Simulation summary

r²SCAN+rVV10 predicts that KScO2 [No. 166] has a potassium quadrupole asymmetry parameter of 0.00 and a CQ(³⁹K) of 9.28 MHz.